Calculated properties

| Compound | Symmetry | Case | Theory | Remark | Result |
|---|---|---|---|---|---|
| Cs3 K1 O8 Re2 | No. 12 | - | r2SCAN meta-GGA | - | sizes of spin moments (with spin-orbit coupling, Re) 0.28 μB |
| Sr4Te3 | R-3m | -1% uniaxial strain along [11-20] | DFT (PBEsol) | - | lowest optical phonon at the zone centre (negative if imaginary) 38.23 cm⁻¹ |
| O6 Te1 Y2 | No. 14 | - | r2SCAN meta-GGA | without LO-TO splitting | highest zone-center phonon frequency 720 cm-1 |
| V2Al5Ge5 | Cmcm | - | r2SCAN meta-GGA | - | electrons per atom (filled shells, V 3d) 4.1; band centre from the Fermi level (filled shells, V 3d) -2.05 eV; electrons per atom (filled shells, Al 3p) 1.9; band centre from the Fermi level (filled shells, Al 3p) -4.99 eV; electrons per atom (filled shells, Ge 4s) 1.3; band centre from the Fermi level (filled shells, Ge 4s) -8.94 eV |
| Sb2Te2Se/hafnium nitride bromide vdW heterojunction | - | - | r2SCAN+rVV10 | - | binding energy 13.7 meV/Å²; spacing 3.66 Å; interface dipole 0.0727 eV |
| Cd3Hg2SSe4 | R3m | +2% uniaxial strain along [0001], other dimensions held | r2SCAN meta-GGA | - | mean distance to the nearest neighbour 2.649 Å; shortest distance from Se to its first shell of neighbours 2.665 Å; longest distance from Se to its first shell of neighbours 2.699 Å |
| platinum tetrafluoride (100)/In6WO12(0001) interface | - | - | r2SCAN+rVV10 with HSE06 band edges | - | valence offset (film less substrate) -1.32 eV; conduction offset (film less substrate) -1.74 eV |
| Al4 La1 | No. 139 | - | r2SCAN meta-GGA | - | mean Bader charge (La) 1.32 e; mean Bader charge (Al) -0.33 e |
| P10 Zn7 | No. 43 | - | r2SCAN + spin-orbit coupling | - | undoped conductivity over relaxation time (a, 900 K) 0.00021 ×10¹⁸ per Ω m s; undoped conductivity over relaxation time (c, 900 K) 0.00041 ×10¹⁸ per Ω m s |
| film of barium fluoride (111) on MgAl2C2(0001) | - | - | r2SCAN+rVV10 | - | work of separation 0.635 J/m²; shortest distance across 1.88 Å; interface dipole -1.83 eV |
| Sr2Pd2Sn | C2/c | - | r2SCAN meta-GGA | - | elastic constant (C11) 84.5 GPa; elastic constant (C12) 34.8 GPa; elastic constant (C13) 49.2 GPa; elastic constant (C22) 83.7 GPa; elastic constant (C23) 43.0 GPa; elastic constant (C33) 86.2 GPa |
| AlVO4 (aluminum vanadate) | No. 63 | at 300 K | r2SCAN meta-GGA | - | frequency below which heat is carried in 100 nm grains (50%) 150 cm-1; frequency below which heat is carried in 100 nm grains (90%) 344 cm-1 |
| Ni5 Ti3 | No. 72 | - | r2SCAN meta-GGA | - | states at the Fermi level 0.59 per eV per atom |
| Eu1 Sn1 | No. 63 | - | r2SCAN meta-GGA | - | sizes of spin moments (with spin-orbit coupling, Eu) 6.86 μB; net spin moment (with spin-orbit coupling) 7.13 μB per formula unit |
| Ca2Rh2Sn3 | C2/m | - | r2SCAN meta-GGA | - | formation energy -0.68 eV/atom |
| (20-1) Se3 V2 surface | No. 12 | top layer Se, then Se and Se | r2SCAN+rVV10 | - | surface energy 0.18 J/m2 |
| Hf1 O1 Zr1 | No. 14 | - | r2SCAN meta-GGA | - | reflectance (450 nm) 42 %; reflectance (550 nm) 44 %; reflectance (633 nm) 48 %; reflectance (650 nm) 48 % |
| Mn2Pt5Zn | Pbam | - | r2SCAN meta-GGA | - | net magnetic moment 1.11 μB/atom |
| Eu6 H26 Mg7 | No. 12 | - | r2SCAN shifted to the HSE06 gap | - | refractive index at long wavelengths 2.17; electronic permittivity 4.71; refractive index at 589 nm 2.51; birefringence at long wavelengths 0.014; birefringence at 589 nm 0.061; onset of direct absorption at 1 per μm 2.22 eV |
| Cu2HgSnTe4 | I-42m | La on Hg's site | HSE06 hybrid DFT | - | transition level above valence band (+1/0) 0.39 eV; transition level below conduction band (+1/0) 0.00 eV |
| Fe4 Nb1 | No. 139 | - | rVV10 | doubtful: it includes the strain energy of another functional's geometry | formation energy 0.00 eV/atom |
| molybdenite (molybdenum disulfide) | No. 194 | Pt on the Mo site (Pt_{Mo}) | HSE06 hybrid DFT | - | emission width at 300 K (electron capture at charge 0) 0.21 eV |
| Fe1 O6 Rh1 Sb1 | No. 163 | - | r2SCAN+U | - | net magnetic moment 0.11 μB/atom |
| HgNiO | Cmmm | - | HSE06 hybrid DFT | - | calculated band gap 0.00 eV |